Calculated properties

| crystal | functional | valence offset (film less substrate) [eV] | conduction offset (film less substrate) [eV] |
|---|---|---|---|
| Pnma CaZrO3(100) on F-43m GaN(110) | r2SCAN+rVV10 with HSE06 band edges | -1.93 | 0.701 |
| AlGaAs2(112) [P-4m2] [zincblende (110)]/LaLuO3(100) [Pnma] heterostructure | r2SCAN+rVV10 with HSE06 band edges | 2.68 | -2.13 |